First-principles data

monoclinic HfO2 (P21/c), Sc on Hf's site next to Si on Hf's site by r2SCAN (remark: some electrons of Sc_Hf–Si_Hf(-3) may be the host's own; some electrons of Si_Hf(-2) may be the host's own) => binding energy (positive if they attract) (Sc_Hf(-1) + Si_Hf(-2) → Sc_Hf–Si_Hf(-3)) -0.14 eV
4H-SiC, F_C-O_i pair by HSE06 => binding energy (positive if they attract) (F_C(+1) + O_i(0) → F_C–O_i(+1)) 5.16 eV, binding energy (positive if they attract) (F_C(0) + O_i(0) → F_C–O_i(0)) 5.18 eV
monoclinic Ga2O3, Ge_Ga-O_i pair by HSE06 => binding energy (positive if they attract) (Ge_Ga(+1) + O_i(+1) → Ge_Ga–O_i(+2)) -0.61 eV, binding energy (positive if they attract) (Ge_Ga(+1) + O_i(0) → Ge_Ga–O_i(+1)) -0.01 eV, binding energy (positive if they attract) (Ge_Ga(+1) + O_i(-2) → Ge_Ga–O_i(-1)) 1.20 eV
wurtzite GaN, Al_Ga-In_Ga pair by HSE06 => binding energy (positive if they attract) (Al_Ga(0) + In_Ga(0) → Al_Ga–In_Ga(0)) 0.03 eV
zircon-type ZrSiO4, F_O-P_Si pair by HSE06 => binding energy (positive if they attract) (F_O(+1) + P_Si(+1) → F_O–P_Si(+2)) -1.16 eV
zincblende SiGe (F-43m), C_Si-P_Ge pair, an ordered alloy by r2SCAN (remark: C_Si–P_Ge(+1) can rearrange into a lower defect; C_Si(0) can rearrange into a lower defect) => binding energy (positive if they attract) (C_Si(0) + P_Ge(+1) → C_Si–P_Ge(+1)) -0.46 eV
tetragonal GeO2, Sb_Ge-V_Ge pair by HSE06 (remark: the host may rearrange around Sb_Ge–v_Ge(0); v_Ge(0) can rearrange into a lower defect; the host may rearrange around v_Ge(0); v_Ge can rearrange into a lower defect) => binding energy (positive if they attract) (between neutral defects) 3.12 eV
β-Si3N4 (P6_3/m), C_Si-Hf_Si pair by r2SCAN (remark: some electrons of C_Si–Hf_Si(-4) may be the host's own; C_Si–Hf_Si(-4) may not be converged; some electrons of Hf_Si(-2) may be the host's own) => binding energy (positive if they attract) (C_Si(-2) + Hf_Si(-2) → C_Si–Hf_Si(-4)) 1.60 eV
monoclinic ZrO2, La_Zr-F_i pair by PBE0 (remark: F_i can rearrange into a lower defect) => binding energy (positive if they attract) (La_Zr(-1) + F_i(-1) → La_Zr–F_i(-2)) 0.50 eV
alpha-quartz SiO2, Mg_Si-Cu_i pair by HSE06 (remark: Mg_Si–Cu_i(0) can rearrange into a lower defect; Mg_Si–Cu_i can rearrange into a lower defect; the host may rearrange around Mg_Si(0)) => binding energy (positive if they attract) (between neutral defects) 8.23 eV
wurtzite AlN, S_N-Si_Al pair by HSE06 => binding energy (positive if they attract) (S_N(+1) + Si_Al(+1) → S_N–Si_Al(+2)) -0.68 eV, binding energy (positive if they attract) (S_N(0) + Si_Al(+1) → S_N–Si_Al(+1)) 0.43 eV, binding energy (positive if they attract) (S_N(0) + Si_Al(+1) + e⁻ → S_N–Si_Al(0)) 1.72 eV
HfZrO4 (Pc), Al_Zr-Ta_Hf pair, an ordered alloy by r2SCAN (remark: some electrons of Al_Zr–Ta_Hf(-5) may be the host's own; Al_Zr–Ta_Hf(-5) may not be converged; some electrons of Ta_Hf(-4) may be the host's own) => binding energy (positive if they attract) (Al_Zr(-1) + Ta_Hf(-4) → Al_Zr–Ta_Hf(-5)) -0.23 eV